Computed values

Crystal; Space group; Theory; Result
Fe12 La2 Si7; P6̄; r2SCAN; "magnetisation 1.06 T; spin polarisation at Fermi level -17 %"
Al1 Ge2 Ni9; P4/mmm; r2SCAN; "magnetisation 0.13 T; spin polarisation at Fermi level -74 %"
Cd1 F6 Na1 Sr1; P312; r2SCAN; "magnetisation 0.080 T; spin polarisation at Fermi level -100 %"
Am1 K2 O12 P4; I4̄; r2SCAN; magnetisation 0.29 T
Y2Fe5C4; Fmmm; r2SCAN; "magnetisation 0.26 T; spin polarisation at Fermi level -33 %"
Cu1 O8 P2 Ti1; P1; r²SCAN+U; magnetisation 0.027 T
Mg4ZrAg5; P4/mmm; r2SCAN; "magnetisation 0.049 T; spin polarisation at Fermi level 10 %"
Ca2MgSn2; P4/mbm; r2SCAN; "magnetisation 0.027 T; spin polarisation at Fermi level 28 %"
Ba1 La1 Rh1 Sr2; P4/mmm; r2SCAN; "magnetisation 0.010 T; spin polarisation at Fermi level -16 %"
Fe1 Mg7 O16 Si4; P1̄; r²SCAN+U; magnetisation 0.16 T
La3 N1 Pd1; P2/m; r²SCAN+rVV10; "magnetisation 0.022 T; spin polarisation at Fermi level -10 %"
Si1 Ta1 Y1; P4/nmm; r2SCAN; "magnetisation 0.12 T; spin polarisation at Fermi level 23 %"
SrCrNiP2; I-4m2; r2SCAN; "magnetisation 0.26 T; spin polarisation at Fermi level 92 %"
Ba6 N1 P2 Pd1; P2₁/c; r²SCAN+rVV10; "magnetisation 0.035 T; spin polarisation at Fermi level 68 %"
Cs1 Ni1 O2; C2/m; r²SCAN+U; magnetisation 0.13 T
Fe1 Ni3 O12 Y4; P1̄; r²SCAN+U; "magnetisation 0.43 T; spin polarisation at Fermi level 100 %"
Na4Ce2Cl9; P-3c1; r²SCAN+U; magnetisation 0.084 T
La3Sb2O; Pnma; r²SCAN+rVV10; "magnetisation 0.016 T; spin polarisation at Fermi level 2 %"
Cr2 S9 V4; C2/c; r2SCAN; "magnetisation 0.63 T; spin polarisation at Fermi level 100 %"
Al2 Cu1 S4; P4̄2m; r2SCAN; "magnetisation 0.082 T; spin polarisation at Fermi level -85 %"
Br8 K1 Pu2; P1̄; r²SCAN+rVV10; "magnetisation 0.27 T; spin polarisation at Fermi level 100 %"
F11 Pa1 Pu2; Ibam; r²SCAN+U; magnetisation 0.46 T
FePdPt4; P4/mmm; r2SCAN; "magnetisation 0.61 T; spin polarisation at Fermi level -24 %"
Eu1 Hf1 O8 P2; C2/m; r2SCAN; magnetisation 0.49 T
Li1 Mo1 O2; C2/m; r²SCAN+U; "magnetisation 0.00 T; lead of parallel spins over the best other order -229 meV per magnetic atom"
Mn2 Ni3 O24 P6 W1; P1; r²SCAN+U; magnetisation 0.37 T
Al2 Cl8 Pu1; C2/c; r²SCAN+rVV10; magnetisation 0.23 T
Ca1 Co1 F6; R3̄; r²SCAN+U; magnetisation 0.11 T
Co2 In1 Y6; Immm; r2SCAN; "magnetisation 0.019 T; spin polarisation at Fermi level 0.0 %"
C17H13ClCuN4O4; P-1; r²SCAN+rVV10; magnetisation 0.029 T
Ba8 F2 Ir1; C2/m; r²SCAN+rVV10; "magnetisation 0.031 T; spin polarisation at Fermi level 9 %"
AgVICl6; P1; r²SCAN+rVV10; magnetisation 0.048 T